SnMn$_3$STe$_3$ (space group P3m1) / PBEsol (remark: another spin order may be lower) / total magnetic moment 14.92 μB per formula unit
VMoS$_4$ (space group P$\bar{6}$m2) / LDA / total magnetic moment 0.00 μB per formula unit
MgBe$_2$As$_2$ (space group P$\bar{3}$m1) / PBE / total magnetic moment 0.00 μB per formula unit
SiSe (silicon monoselenide) (space group Cmc2$_1$) / r2SCAN / total magnetic moment 0.00 μB per formula unit
Sr$_2$NBr (strontium nitride bromide) (space group R$\bar{3}$m) / r²SCAN+rVV10 / total magnetic moment 0.00 μB per formula unit
Sm$_3$Sc$_3$Pd$_2$Pt (space group P$\bar{6}$2m) / BEEF-vdW (remark: 4f moments left out) / total magnetic moment 0.00 μB per formula unit
MoTc$_2$Si (space group P4/mmm) / r2SCAN / total magnetic moment 0.00 μB per formula unit
Rb$_2$Pb$_2$O$_5$ (space group C2/m) / r²SCAN+rVV10 / total magnetic moment 0.00 μB per formula unit
Mg$_2$Rh$_3$Si (space group R$\bar{3}$m) / r2SCAN / total magnetic moment 0.00 μB per formula unit
Cu$_6$MgS$_6$ (space group R$\bar{3}$m) / r2SCAN / total magnetic moment 0.00 μB per formula unit
iron aluminate spinel / vdW-DF-cx (remark: in its own antiferromagnetic order) / total magnetic moment 0.00 μB per formula unit
Pt$_2$RhGe (space group Cmcm) / r2SCAN / total magnetic moment 0.00 μB per formula unit
W$_3$VSe$_8$ (space group P3m1) / LDA / total magnetic moment 0.38 μB per formula unit
Pb$_3$SiO$_5$ (space group P2$_1$) / r2SCAN / total magnetic moment 0.00 μB per formula unit
ZrNiAsH (space group P-6m2) / r2SCAN / total magnetic moment 0.00 μB per formula unit
Li$_2$MnSi (space group P4/nmm) / r2SCAN / total magnetic moment 0.00 μB per formula unit
FeNiGe (space group F$\bar{4}$3m) / r2SCAN / total magnetic moment 3.92 μB per formula unit
CoNi12Au3 (space group P4/mmm) / r²SCAN+rVV10 (remark: another spin order may be lower) / total magnetic moment 10.19 μB per formula unit
Ca2TiRuO6 (space group Pmm2) / LDA (remark: doubtful) / total magnetic moment 0.07 μB per formula unit
Au2Zn3 (space group Cmcm) / r²SCAN+rVV10 / total magnetic moment 0.00 μB per formula unit
Ti$_5$Si$_2$N$_8$ (space group P$\bar{3}$m1) / r2SCAN / total magnetic moment 0.00 μB per formula unit
SrFe$_2$O$_6$ (space group P$\bar{3}$1m) / r²SCAN+rVV10 (remark: other calculations of this phase find no net moment) / total magnetic moment 6.00 μB per formula unit
La$_3$Au$_4$Ge$_4$ (space group Immm) / PBEsol / total magnetic moment 0.00 μB per formula unit
Lu$_2$InSi$_2$ (space group Pbam) / r2SCAN / total magnetic moment 0.00 μB per formula unit